BiAgS$_2$ in I4$_1$/amd | r²SCAN shifted to the HSE06 gap | refractive index at long wavelengths: 4.45 | electronic permittivity: 19.8 | refractive index at 589 nm: 4.17 | birefringence at long wavelengths: 1.057 | birefringence at 589 nm: 0.016 | onset of direct absorption at 1 per μm: 0.87 eV
RbCuAlP$_2$O$_8$ in P2$_1$/c | HSE | computed band gap: 4.16 eV